Within PET-MAD-S 1.6 (machine-learned potential), Ti3W3Al2C4 [P-3m1] is found to have a unit cell volume (12 atoms) of 148.6 Å³.

AuPdTi3Zr [I4/mmm] was studied in DFT (r2SCAN), where its unit cell volume equals 421.2 Å³ and its number of atoms in the cell equals 24.

Within PET-OMat-S (machine-learned potential), WO2F [P4/mmm] is found to have a unit cell volume (Z = 1) of 62.15 Å³.

CaAcHg2 [Fm-3m] was studied in DFT (r2SCAN), where its unit cell volume equals 479.8 Å³, its number of atoms in the cell equals 16 and its volume per atom equals 29.99 Å³.